1. C₁₃H₁₅Cl₂NO in P2₁, No. 4: r²SCAN+rVV10 N NQCC (absolute value) 3.40 MHz, highest pure quadrupole resonance frequency of nitrogen 2.79 MHz
2. La₃Pt₂AgIn₃ in P6̄2m, No. 189: r2SCAN EFG tensor eigenvalue Vzz for In -7.03 ×10²¹ V/m², indium electric field gradient (EFG) asymmetry parameter 0.46, In NQCC (absolute value) 131 MHz, highest pure quadrupole resonance frequency of indium 21.5 MHz
3. NbGe in P213: r2SCAN mass density 8.12 g/cc, energy above the lowest-energy combination of other phases 69 meV atom⁻¹, cohesive energy 5.54 eV per atom, N(EF) 0.38 per eV per atom
4. phi-AgIn₂ in I4/mcm, No. 140: r2SCAN volume-specific absorption cross-section σ_abs/V of a small sphere in H₂O (400–700 nm) 8.0 μm²/μm³, volume-specific absorption cross-section σ_abs/V of a small sphere in H₂O (700–1350 nm) 1.8 μm²/μm³